First-principles data

Within PET-OMAD-S (machine-learned potential), Ge2SSe (P4/mmm) is found to have a unit cell volume of 81.13 Å³ and a number of atoms in the cell of 4. Within DFT (r2SCAN), Ca2Cs3F7 (I4/mmm, No. 139) is found to have a unit cell volume of 484.6 Å³ and a number of atoms in the cell of 24. lithium triniobate (C2/c, No. 15) was studied in DFT (r2SCAN), where its cell volume equals 551.5 Å³ and its number of formula units Z equals 4. Within DFT (LDA), Sr2SSe (P4/mmm) is found to have a volume of the conventional unit cell of 109.6 Å³ and a number of atoms in the cell of 4. cubic gallium monophosphide was studied in PBE+D3(BJ), where its unit cell volume equals 164.3 Å³ and its number of atoms in the cell equals 8. open-framework elemental silicon (Si24) was studied in GFN1-xTB (tight binding), where its unit cell volume (24 atoms) equals 569.5 Å³. C3H9SBr (P2_1/m, No. 11) was studied in r2SCAN+rVV10, where its cell volume equals 289.0 Å³ and its number of atoms in the cell equals 28. lutetium stannate (Fd-3m, No. 227) was studied in DFT (PBEsol), where its unit-cell volume equals 1089 Å³ and its number of atoms in the cell equals 88. Within SevenNet-0 (machine-learned potential), FePdRhGe (F-43m) is found to have a volume of the conventional unit cell (Z = 4) of 230.9 Å³ and a volume per atom of 14.43 Å³. Within DFT (r2SCAN), Cs2Mg2O12PtSb2Ti (P-1, No. 2) is found to have a cell volume V of 628.8 Å³ and a number of formula units Z of 2. Al4Cd3Se15Zn7 (Cm, No. 8) was studied in DFT (r2SCAN), where its cell volume V equals 1404 Å³ and its number of atoms in the cell equals 58. Within MACE-MPA-0 (machine-learned potential), C4Pd4SrY (F222, No. 22) is found to have a volume of the conventional unit cell (Z = 4) of 581.4 Å³ and a volume per atom of 14.54 Å³. Within DFT (PBEsol), CuAlTe2 (P3m1) is found to have a unit cell volume of 108.2 Å³ and a number of formula units Z of 1. Within DFT (r2SCAN), MoSi2-type CuHf2 is found to have a unit cell volume (6 atoms) of 110.7 Å³. Cu4InSbSn2 (I4/mmm, No. 139) was studied in hybrid DFT (HSE06), where its cell volume V (Z = 2) equals 320.1 Å³. Within WC, HfO6PbSrZr (F-43m, No. 216) is found to have a unit cell volume (Z = 4) of 563.5 Å³. Within MACE-MPA-0+D3(BJ) (machine-learned potential), AsIn4P2Sb (P-42m, No. 111) is found to have a cell volume V of 229.1 Å³ and a number of formula units Z of 1. Within hybrid DFT (HSE06), MnGa(AsO4)2 (I-4) is found to have a conventional cell volume (Z = 4) of 784.8 Å³. Within DFT (PBE), indium(II) sulfide (C2/c, No. 15) is found to have a unit cell volume of 451.7 Å³ and a number of formula units Z of 8. Within MACE-MPA-0 (machine-learned potential), InAl4N2P3 (I-4m2) is found to have a volume of the unit cell (20 atoms) of 334.7 Å³. Within DFT (LDA), GeSSeSn (R3m, No. 160) is found to have a unit cell volume (hexagonal axes, 12 atoms) of 267.9 Å³ and a volume per atom of 22.33 Å³. O4TiV (Cmmm, No. 65) was studied in PET-OMat-S (machine-learned potential), where its unit cell volume equals 126.1 Å³ and its number of atoms in the cell equals 12. HfNTi (P3m1, No. 156) was studied in DFT (r2SCAN), where its unit cell volume equals 41.98 Å³ and its number of formula units Z equals 1. Within HSEsol, zinc-blende CdS (F-43m) is found to have a volume of the unit cell of 196.9 Å³ and a number of formula units Z of 4. Within PBE+D3, argutite (germanium oxide) is found to have a volume of the unit cell of 57.48 Å³, a number of atoms in the cell of 6 and a volume per atom of 9.580 Å³. GaAlSeS (P3m1) was studied in MACE-MPA-0+D3(BJ) (machine-learned potential), where its cell volume equals 92.89 Å³, its number of atoms in the cell equals 4 and its volume per atom equals 23.22 Å³. Within DFT (r2SCAN), Ge3Nb2Zr2 (C2/m, No. 12) is found to have a cell volume V of 258.7 Å³ and a number of formula units Z of 2. CdF6NaRb (P312, No. 149) was studied in hybrid DFT (HSE06), where its cell volume V equals 176.2 Å³ and its number of formula units Z equals 1. Within DFT (PBEsol), ZrSn3O8 (Cm) is found to have a cell volume V (24 atoms) of 343.3 Å³ and a volume per atom of 14.30 Å³. GGG (GGG) was studied in DFT (r2SCAN), where its volume of the unit cell equals 1896 Å³, its number of atoms in the cell equals 160 and its volume per atom equals 11.85 Å³. Within DFT (r2SCAN), Li2Zn2AsP (Cm) is found to have a conventional cell volume (24 atoms) of 378.5 Å³. zirconium(IV) selenide (R-3m, No. 166) was studied in DFT (LDA), where its unit cell volume (hexagonal axes, Z = 3) equals 218.1 Å³.